DFT results

Formula  Symmetry  Method  Total DOS at the Fermi energy calculated with SOC [per eV per atom]
La5BiSb4  R-3m  r2SCAN+rVV10  0.13